Calculated properties

tetragonal SiTi [#123]
functional: PBEsol+DMFT
maximum long-time d-shell magnetic moment in the paramagnetic phase: 0.101 μ_B
maximum short-time (τ = 0) d-shell moment: 1.614 μ_B
quasiparticle mass enhancement: 1.133

C18H18N8NiO2 [P-1]
functional: r2SCAN+rVV10
G: 6.3 GPa
elastic modulus (E): 16.5 GPa
transverse contraction ratio: 0.31
crystallographic density D_x: 1.60 g/cm^3
B: 11.2 GPa
universal anisotropic index: 5.0

BaPt2As2 [C2/m]
functional: DFT-r2SCAN
real relative permittivity (n² − k²) at 633 nm: 6.0
ε_2 at 633 nm: 16

cubic CrGa4 [#229]
functional: DFT-r2SCAN
average net Bader charge per Cr atom: 0.22 e
average net Bader charge per Ga atom: -0.06 e

triclinic Al2BaS6Si [#1], temperature: 300 K
functional: DFT-r2SCAN
phonon thermal conductivity: 1.3 W/m·K
phonon thermal conductivity of the isotopically pure crystal: 1.3 W/m·K
polycrystalline lattice thermal conductivity (100 nm grain size): 1.0 W/m·K
lattice component of thermal diffusivity: 0.83 mm²/s
constant-volume heat capacity: 1.52 MJ/(m³ K)
heat-capacity-weighted mean anharmonic linewidth relative to frequency (%): 2.2

Sc2IrPd3Sn4 [P-4m2]
functional: DFT-r2SCAN
electric field gradient V_zz at Sc: 1.29 ×10²¹ V/m²
Sc-site field-gradient asymmetry parameter: 0.25
Sc quadrupolar coupling magnitude: 6.86 MHz
highest Sc NQR frequency: 1.46 MHz

monoclinic InScY2 [#11]
functional: DFT-r2SCAN
In quadrupolar coupling magnitude: 32.4 MHz
highest In NQR frequency: 5.38 MHz

(1 1 0)-oriented monoclinic Ba4Bi2S surface [#12], 8.9 Å thick
functional: DFT-r2SCAN
calculated smallest direct gap: 1.019 eV

cubic Cs2I6Se [#225]
functional: r2SCAN+rVV10
shortest Se–I distance: 2.82 Å
shortest Cs–I distance: 4.05 Å

orthorhombic Ca3HNaSb2 [#71]
functional: r2SCAN+rVV10
Sb quadrupolar coupling magnitude: 36.3 MHz
highest Sb NQR frequency: 10.8 MHz
electric field gradient V_zz at H: -0.23 ×10²¹ V/m²
H-site field-gradient asymmetry parameter: 0.98
H quadrupolar coupling magnitude: 0.016 MHz
highest H NQR frequency: 0.016 MHz

cubic AlO6Sr2Zr [#225], neutral Sr vacancy defect, relative to the pure elements, supercell of 30 atoms
functional: MACE-MPA-0 (machine-learned potential)
defect formation enthalpy ΔH_f: 7.90 eV

Hf3Ti3Ge2Si [P-62m]
functional: DFT-r2SCAN
D(E) averaged from about 0.2 eV below to about 0.2 eV above E_F: 0.466 states/eV per atom

rhombohedral Hg2SSe4Zn3 [#160]
functional: MACE-MPA-0 (machine-learned potential)
isotropic shear modulus μ (Hill approximation): 19.10 GPa
aggregate Young's modulus Y (VRH): 50.90 GPa
c11: 79.63 GPa
c12: 35.10 GPa
c13: 32.25 GPa
c33: 98.84 GPa

BiScO4 [Cmmm], O vacancy, site 4g at 0.31 0 0, in equilibrium with the phases into which the crystal would decompose
functional: r2SCAN with HSE06 band edges
remark: further charges may be stable
midgap formation energy: 1.04 eV

rhombohedral BiMg2O6Sc [#146], temperature: 600 K
functional: DFT-r2SCAN
phonon thermal conductivity: 4.4 W/m·K
phonon thermal conductivity of the isotopically pure crystal: 4.4 W/m·K
polycrystalline lattice thermal conductivity (100 nm grain size): 3.0 W/m·K
lattice component of thermal diffusivity: 1.3 mm²/s
constant-volume heat capacity: 3.34 MJ/(m³ K)
heat-capacity-weighted mean anharmonic linewidth relative to frequency (%): 3.0

cubic CoPd7 [#225]
functional: DFT-HSE06
min. optical phonon freq. at Γ (imag. as negative): 86.29 cm⁻¹

monoclinic O8ScSe2V [#14], Sc antisite on the vanadium site
functional: r2SCAN with HSE06 band edges
remark: further charges may be stable
transition level (0/-2) above E_v: 2.54 eV
transition level (0/-2) below E_c: 1.41 eV
triple acceptor level (-2/-3) above E_v: 3.46 eV
triple acceptor level (-2/-3) below E_c: 0.50 eV

tetragonal MgRhV [#129]
functional: DFT-r2SCAN
bulk modulus B: 98 GPa

triclinic C2H4N2O4 [#2]
functional: r2SCAN+rVV10
energy above the convex hull: 475 meV atom⁻¹
cohesive energy (E_coh): 4.26 eV per atom
crystallographic density D_x: 1.79 g/cm^3

AgTlGeCl6 [P312]
functional: DFT-r2SCAN
m_h* (harmonic average over directions): 1.754 m_0

monoclinic Ba2Ga3Zn [#8]
functional: DFT-r2SCAN
lightness in the CIE L*a*b* color space: 79
CIE a*: 1
CIELAB b*: -3
C* value in CIELAB color space: 3

cubic Fe3H22Mg4Yb4 [#215], electron transport
functional: r2SCAN + SOC
remark: The undoped crystal's own electrons and holes change the coefficient by 10 μV/K or more up to 10²¹ per cm³ at 300 K, up to 10²¹ at 600 K and up to 10²¹ at 900 K, and the second set's often at heavier doping and lower temperature too. Those values hang on the gap, and on giving electrons and holes the same relaxation time. r2SCAN can close a real gap. HSE06 gives these bands a gap of 1.35 eV
peak relaxation-time-normalized power factor at 300 K: 16 ×10¹⁰ W/(m K² s)
peak relaxation-time-normalized power factor at 600 K: 42 ×10¹⁰ W/(m K² s)
peak relaxation-time-normalized power factor at 900 K: 64 ×10¹⁰ W/(m K² s)

tetragonal Cl7Cr2Rb3 [#139]
functional: DFT-HSE06
largest sphere-integrated Cr moment magnitude: 3.56 μ_B

orthorhombic CuIrNbRu [#47]
functional: DFT-r2SCAN
E_form: -0.27 eV per atom